Q: What does r2SCAN with HSE06 band edges give for antisite germanium on the sulfur sublattice in BeAg2GeS4 (space group I-4, no. 82) (in the growth that favours it most)?
A: The defect formation energy at mid-gap is 2.39 eV.

Q: What does r2SCAN meta-GGA give for CoV5Si2 (space group P-4m2, no. 115) (+1.2% uniaxial strain along [110])?
A: The near-Fermi-level density of states (DOS, window half-width ≈ 0.2 eV) is 0.727 states/eV per atom, the ΔE vs. the undeformed cell is 1.713 meV per atom and the σ (uniaxial, tension positive) is 3.802 GPa.

Q: What does vdW-DF3-opt1 give for AlCuNiNb (space group P-6m2, no. 187)?
A: The near-Fermi-level density of states (DOS, window half-width ≈ 0.2 eV) is 0.479 states/eV per atom.

Q: What does r2SCAN with HSE06 band edges give for a potassium atom occupying a barium lattice site in barium hexafluorostannate (space group R-3, no. 148) (in the growth that favours it most) (remark: further charges may be stable)?
A: The defect formation energy at mid-gap is -0.53 eV.

Task: estimate the r2SCAN meta-GGA result for Co2Sc3Si3 (space group Cmcm, no. 63).
Answer: nearest-neighbour Co–Si distance 2.26 Å and nearest-neighbour Sc–Si distance 2.71 Å

Q: What does r2SCAN meta-GGA give for Rh3EuC (space group Pm-3m, no. 221)?
A: The nearest-neighbour Rh–C distance is 2.09 Å and the nearest-neighbour Eu–Rh distance is 2.96 Å.

Task: estimate the HSEsol result for Ga2Al3P3Se3 (space group Pmm2, no. 25).
Answer: longitudinal sound velocity v_l (polycrystalline) 5.333 km s⁻¹, transverse elastic wave velocity in the polycrystal 3.030 km s⁻¹ and Θ_D (elastic) 358.1 K

Task: estimate the r2SCAN+rVV10 shifted to the HSE06 gap result for CaCs4Cl6 (space group R-3c, no. 167).
Answer: RI at 589 nm (polarization ⊥ c) 1.63 and refractive index at 589 nm for light polarized along c 1.64

Task: estimate the r2SCAN meta-GGA result for Sc2PtZn16 (space group R3m).
Answer: lightness (L*) 79, CIELAB red-green coordinate a* 2, colour coordinate b* -1 and colour coordinate C* (CIELAB) 2

Q: What does r2SCAN meta-GGA give for Mg12Ag6Al (space group R-3)?
A: The real part of the dielectric function at 633 nm is -26 and the Im(ε) at 633 nm is 15.

Task: estimate the HSE06 hybrid DFT result for rock-salt zinc sulphide.
Answer: computed bandgap 0.7 eV
Experiment gives ZnS (zincblende, F-43m) a band gap of 3.68 eV (300 K).

Q: What does r2SCAN+rVV10 give for amorphous Ge29Se46S25 (remark: a learned potential made the glass; its conductivities tend to be high)?
A: The κ_min (Cahill-Pohl, 300 K) is 0.27 W/(m K), the Cahill-Pohl minimum thermal conductivity at high temperature is 0.28 W/(m K), the longitudinal sound velocity is 2.26 km s⁻¹ and the transverse sound velocity is 1.27 km s⁻¹.

Task: estimate the r2SCAN meta-GGA result for Ir6CaGe3Si (space group P-6m2, no. 187).
Answer: avg. Bader vol. (Ca) 12.3 Å3, avg. Bader vol. (Ir) 18.4 Å3, avg. Bader vol. (Ge) 13.2 Å3 and avg. Bader vol. (Si) 7.1 Å3

Task: estimate the r2SCAN meta-GGA result for CuCaSr2 (space group P4mm, no. 99).
Answer: polarization-averaged intraband plasma energy 3.460 eV, ω_p (basal plane) 3.244 eV, c-axis unscreened plasma energy 3.854 eV, mean ρ_0 × λ over crystal directions 21.80 10⁻¹⁶ Ω m², (ρλ)_ab 22.75 10⁻¹⁶ Ω m² and ρλ figure of merit for c-axis transport 20.13 10⁻¹⁶ Ω m²

Q: What does r2SCAN+U+rVV10 give for InCu2Cl6 (space group C2/c, no. 15)?
A: The Cu 3d electron count per atom (filled states) is 9.6, the normalized first moment of the occupied Cu 3d projected density of states about E_F is -2.74 eV, the In 5s electron count per atom (filled states) is 0.8, the normalized first moment of the occupied In 5s projected density of states about E_F is -7.32 eV, the In 5p electron count per atom (filled states) is 1.4 and the Cl 3p electron count per atom (filled states) is 5.5.

Q: What does r2SCAN+rVV10 shifted to the HSE06 gap give for HgPbK2I4 (space group C2/m, no. 12)?
A: The n(0) is 2.15, the electronic part of the relative permittivity (ε_el) is 4.64, the index of refraction at 589 nm is 2.28, the birefringence Δn at long wavelengths is 0.045, the Δn at 589 nm is 0.056 and the Abbe value is 12.

Q: What does r2SCAN meta-GGA give for GaZn2Au2Y (space group P-3m1, no. 164)?
A: The electric field gradient V_zz at Ga is -6.94 ×10²¹ V/m², the η_Q(Ga) is 0.00, the magnitude of the Ga quadrupole coupling constant is 28.7 MHz and the highest ν_NQR(Ga) is 14.3 MHz.

Task: estimate the r2SCAN meta-GGA result for γ′-AlCo3.
Answer: mean Bader charge on cobalt atoms -0.62 e and mean Bader charge on aluminum atoms 1.86 e

Q: What does MACE-MPA-0 (machine-learned potential) give for AuScOSe (space group Cmme, no. 67) (remark: without LO-TO splitting)?
A: The maximum zone-center phonon frequency (no LO-TO splitting) is 493 cm^-1.

Q: What does r2SCAN meta-GGA give for Al2Pd5ZrY2 (space group P4/mbm, no. 127)?
A: The unscreened Drude plasma energy is 3.84 eV, the unscreened plasma energy (minimum over polarisation directions) is 2.97 eV, the lowest plasmon frequency is 13.02 eV, the plasmonic quality factor −ε_1/ε_2 at 633 nm is 0.44, the solar absorptance α_s (opaque) is 42 % and the visible light transmission (VLT) through a 10 nm film is 44 %.

Q: What does r2SCAN meta-GGA give for Ti2Ca3O7 (space group Imm2, no. 44) (remark: signs depend on the cell's orientation)?
A: The lattice-mediated part of the Pockels coefficient r33 is -23.1 pm/V, the lattice-mediated part of the Pockels coefficient r51 is -17.0 pm/V, the lattice-mediated part of the Pockels coefficient r23 is -14.1 pm/V, the lattice-mediated part of the Pockels coefficient r13 is -10.3 pm/V and the lattice-mediated part of the Pockels coefficient r42 is -4.10 pm/V.

Task: estimate the DD-RSH-CAM result for a lithium atom occupying a calcium lattice site in Mg2CaAs2 (space group P-3m1, no. 164).
Answer: (0/-) acceptor level above the valence band 0.03 eV and (0/-) acceptor level below the conduction band 2.08 eV

Task: estimate the r2SCAN+rVV10 result for C15H10O6Zn (space group P2/c, no. 13).
Answer: E above hull 181 meV per atom, E_coh 5.35 eV per atom and D_calc 1.90 g/cc

Task: estimate the r2SCAN meta-GGA result for Ga2Cu2Sc (space group Immm, no. 71).
Answer: avg. Bader vol. (Sc) 11.6 Å3, avg. Bader vol. (Cu) 14.5 Å3 and avg. Bader vol. (Ga) 17.8 Å3